DFT results

Formula & Space group & Case & Theory & Remark & Result \\
\hline
CMoTa & P3m1, no. 156 & - & r2SCAN meta-GGA & - & energy of formation -0.41 eV per atom \\
CaGaIn₂ & I4/mmm, no. 139 & - & r2SCAN meta-GGA & - & unscreened plasma energy of free electrons 6.20 eV; least unscreened plasma energy over polarisations 5.20 eV; lowest plasmon 11.85 eV; plasmonic quality −ε1/ε2 at 633 nm 1.1; sunlight absorbed by an opaque piece 22 %; daylight through a 10 nm film 19 % \\
Cl₅V & P1̄, no. 2 & - & r2SCAN+rVV10 & - & isochoric specific heat at 298 K 0.596 J/(g K) \\
NiRuSc & Imma, no. 74 & - & r2SCAN meta-GGA & - & density 7.66 g/cm³; energy above competing phases 0 meV/atom; cohesive energy 5.44 eV/atom; states at Fermi level 0.81 per eV per atom \\
AsBa₄OSb & Cmcm, no. 63 & - & r2SCAN+rVV10 & - & calculated least direct gap with spin-orbit coupling 0.79 eV \\
Ag₅F₈La & I4̄m2, no. 119 & - & r2SCAN meta-GGA & - & bulk modulus 75 GPa \\
ZrTaIr2 & P4/mmm & Au substituting for Ir, 1 in 16 & DFT (PBEsol) & - & density of states within about 0.4 eV of the Fermi level 0.752 states/eV per atom \\
YVO3 & P63cm & - & r2SCAN+U shifted to the HSE06 gap & - & refractive index at 589 nm (across c) 2.29; refractive index at 589 nm (along c) 2.12 \\
Ca₂GeNi₄Sn₃ & P4̄m2, no. 115 & - & r2SCAN meta-GGA & - & electrons per atom (filled shells, Ge 4s) 1.6; band centre from the Fermi level (filled shells, Ge 4s) -8.71 eV; electrons per atom (filled shells, Ge 4p) 3.2; band centre from the Fermi level (filled shells, Ge 4p) -3.23 eV \\
BiHg₂K₂ & Immm, no. 71 & - & r2SCAN+rVV10 & - & absorption of a small sphere in water (400 to 700 nm) 18 μm²/μm³; absorption of a small sphere in water (700 to 1350 nm) 7.8 μm²/μm³ \\
a-La₂O₃ & - & arsenic-on-lanthanum substitution & HSE06 hybrid DFT & this method failed its lab check; a learned potential made the glass & standard deviation over sites of the transition level above valence band (+2/+1) 0.12 eV; standard deviation over sites of the transition level above valence band (+1/0) 0.33 eV; standard deviation over sites of the transition level above valence band (0/-1) 0.14 eV; standard deviation over sites of the transition level above valence band (+2/0) 0.15 eV \\
AlCoHf₄ & I422, no. 97 & - & r2SCAN meta-GGA & - & energy of formation -0.18 eV per atom \\
AuCo₂Hf & P4/mmm, no. 123 & - & r2SCAN meta-GGA & - & lowest optical phonon at the zone centre (negative if imaginary) 109.0 cm⁻¹ \\
CoTeO4 & P21/c & - & r2SCAN+U & - & sizes of spin moments (with spin-orbit coupling, Co) 2.62 μB \\
NbS₃Te₃W₂ & Cm, no. 8 & two-dimensional (2D) nanosheet, thickness 1 layer & TASK & doubtful & work function 4.76 eV \\
O₁₁Zr₆ & Pmm2, no. 25 & valence-band holes & HSE06 + spin-orbit coupling & - & Seebeck coefficient at 900 K (doping 1e+18 per cm³) 594 μV/K; Seebeck coefficient at 900 K (doping 1e+19 per cm³) 455 μV/K; Seebeck coefficient at 900 K (doping 1e+20 per cm³) 260 μV/K; Seebeck coefficient at 900 K (doping 1e+21 per cm³) 102 μV/K \\
InLa₆Sn & P4/mmm, no. 123 & - & r2SCAN meta-GGA & - & interband ε2 (0.5 eV) 49; interband ε2 (0.75 eV) 47; interband ε2 (1 eV) 44; interband ε2 (1.25 eV) 43; interband ε2 (1.5 eV) 34; interband ε2 (2 eV) 20 \\
CsRbKP & F-43m & - & r2SCAN+D3(BJ) & - & calculated band gap 1.74 eV \\
La2AuIn2 & C2/m & - & r2SCAN meta-GGA & - & absorption of a small sphere in water (400 to 700 nm) 20 μm²/μm³; absorption of a small sphere in water (700 to 1350 nm) 6.2 μm²/μm³ \\
CaCuS₃Sc & Cmcm, no. 63 & - & r2SCAN meta-GGA & - & nearest neighbours (Cu–S) 2.28 Å; nearest neighbours (Sc–S) 2.60 Å; nearest neighbours (Ca–S) 2.83 Å \\
Li4Ga3Si3O12Cl & P-43n & - & r2SCAN meta-GGA & - & electron Frohlich coupling 2.20; electron polaron binding 160 meV; electron polaron mass 0.79 m_e; hole Frohlich coupling 9.85; mean longitudinal polar phonon 71 meV \\
Al₇Zn₃ & C2/m, no. 12 & - & r2SCAN meta-GGA & - & states at the Fermi level 0.35 per eV per atom \\
tetragonal zinc germanium arsenide (110) covered by cubic aluminum arsenide (110) & - & - & r2SCAN+rVV10 & - & work of separation 1.78 J/m²; shortest distance across 2.42 Å; interface dipole -0.13 eV \\
Ta₃Te₄ & C2/m, no. 12 & (001) slab, outermost layer Te, subsurface Ta & r2SCAN meta-GGA & - & work function 4.64 eV \\